First-principles data

When Rb3Tm3NpS8 (R-3m) is calculated with r2SCAN+rVV10, the electron eff. mass (ab plane) is 2.4 m_e.

When NiFe(PO₄)₂ (P2₁/m, no. 11) is calculated with r2SCAN+U, the electron effective mass along [010] is 0.69 m_e and the electron effective mass along c is 6.7 m_e.

When In₂Sn₂Te₅ (C2/m, no. 12) is calculated with r2SCAN+rVV10, the electron m* at 10° relative to [101̄] is 0.17 m_e, the electron effective mass along [010] is 0.30 m_e and the electron m* at 9° relative to [101] is 0.65 m_e.

We ran r²SCAN on Li₂(OH)Cl (Pnma, no. 62) and found that its electron effective mass along c is 0.58 m_e, its electron effective mass along [010] is 0.59 m_e and its electron m* (∥ a) is 0.60 m_e.

When C₁₀H₁₄MnO₁₂ (C2/c, no. 15) is calculated with r2SCAN+U+rVV10, the [101]-direction electron mass is 2.9 m_e.

When Rb₂PtBr₃Cl (Amm2, no. 38) is calculated with r2SCAN+rVV10, the electron effective mass along [010] is 0.50 m_e, the electron effective mass along c is 0.61 m_e and the electron m* (∥ a) is 6.3 m_e.

We ran r2SCAN+U on SrCuCo₂F₈ (Cmmm, no. 65) and found that its electron m* (∥ a) is 6.6 m_e.

We ran r²SCAN on AgRuF6 (R-3) and found that its electron eff. mass (ab plane) is 7.4 m_e and its electron effective mass along c is 5.1 m_e.

We ran r²SCAN on Nb₂O₅ (P1, no. 1) and found that its electron m* (∥ a) is 0.42 m_e, its electron m* at 16° relative to [111] is 1.0 m_e and its electron m* at 13° relative to [011̄] is 1.6 m_e. As measured, Nb2O5 (α) has an electron mass of 4 m_e (oxygen-deficient, n-type, Seebeck effect).

We ran r²SCAN on Pb₂VO₂F₅ (P1̄, no. 2) and found that its effective mass of electrons (16° from the normal to the a–c plane) is 3.3 m_e, its electron m* at 13° relative to [101] is 7.9 m_e and its electron effective mass me* at 17° from a is 20 m_e.

We ran r2SCAN+rVV10 on Tl₃Sr₂USe₆ (C2/m, no. 12) and found that its electron effective mass at 8° from the c axis is 4.2 m_e, its electron effective mass along [010] is 8.1 m_e and its electron effective mass at 8° from the normal to the bc plane is 9.9 m_e.

When Na2LiAgCl4 (Imma) is calculated with r²SCAN, the electron effective mass along [010] is 0.41 m_e, the electron m* (∥ a) is 0.41 m_e and the electron effective mass along c is 0.42 m_e.

We ran r²SCAN on Ba₆SrZr(BO₃)₆ (R3̄, no. 148) and found that its electron eff. mass (ab plane) is 19 m_e and its electron effective mass along c is 18 m_e.

We ran r2SCAN+rVV10 on VSbSe₃ (Pnma, no. 62) and found that its electron effective mass along c is 1.2 m_e, its electron effective mass along [010] is 1.3 m_e and its electron m* (∥ a) is 2.2 m_e.

We ran r2SCAN+rVV10 on C₁₆H₈F₆O₂ (P2₁/c, no. 14) and found that its electron effective mass along [010] is 1.1 m_e and its electron effective mass along c is 40 m_e.

We ran r2SCAN+rVV10 on RbErP₂Se₇ (C2, no. 5) and found that its electron effective mass at 6° from the normal to the bc plane is 0.31 m_e, its electron effective mass along [010] is 0.51 m_e and its electron effective mass at 6° from the c axis is 3.0 m_e.